DFT-r2SCAN predicts that Au₃Ni deposited on HfO₂ (remark: a learned potential made the glass) has a Φm,vac (separated metal slab) of 4.998 eV and an unrelaxed work of separation of 0.907 J/m2.

DFT-r2SCAN predicts that Al₃Be deposited on HfO₂ (remark: a learned potential made the glass) has a Φm,vac (separated metal slab) of 4.130 eV and an unrelaxed work of separation of 2.251 J/m2.